Computed values

| Formula | Symmetry | Theory | Result |
|---|---|---|---|
| Mg2PdH4 | I4/mmm | MACE-MPA-0 (machine-learned potential) | unit cell volume (Z = 2) 127.4 Å³ |
| Sc2Pd2Ga | Immm | PET-MAD-S 1.6 (machine-learned potential) | unit cell volume 180.6 Å³; number of atoms in the cell 10; volume per atom 18.06 Å³ |
| Zr4S2TeSe5 | P1 | r2SCAN+D3(BJ) | unit cell volume 309.5 Å³; number of formula units Z 1 |
| HfGe3O8 | P2/m | DFT (PBEsol) | unit cell volume (12 atoms) 122.2 Å³; volume per atom 10.18 Å³ |
| α-gallium(III) oxide | R-3c | PET-MAD-S 1.6+D3(BJ) (machine-learned potential) | unit cell volume (hexagonal axes, 30 atoms) 287.6 Å³ |
| SbSe3 | P4/mmm | DFT (PBEsol) | unit cell volume 94.37 Å³; number of atoms in the cell 4 |
| Mn3N2 (manganese(II) nitride) | R-3c | DFT (PBEsol) | unit cell volume (hexagonal axes) 259.6 Å³; number of atoms in the cell 30; volume per atom 8.652 Å³ |
| Nb4CoIr3 | I4/mmm | DFT (PBEsol) | unit cell volume 242.5 Å³; number of formula units Z 2 |
| Au6Cd8Al | R-3 | r2SCAN meta-GGA | unit cell volume (hexagonal axes, 45 atoms) 929.7 Å³; volume per atom 20.66 Å³ |
| La3In4I | I4/mcm | DFT (PBEsol) | unit cell volume (32 atoms) 912.4 Å³ |
| Al6Si5 | R-3c | r2SCAN meta-GGA | unit cell volume (hexagonal axes) 1268 Å³; number of formula units Z 6; volume per atom 19.21 Å³ |
| ZrTeSe4 | Cmc21 | optB86b-vdW | unit cell volume 666.5 Å³; number of formula units Z 4 |